DFT results

According to HSE06, RbBF4 (space group Pnma) has a high-frequency relative permittivity of 1.81, a RI of 1.34, a n_max − n_min of 0.003, a reflectance in the transparent region below the gap of 0.022 and an electronic polarizability of 4.59 Å³ per formula unit. As measured, RbBF4 (Pnma) has a refractive index of 1.333 (at 589 nm).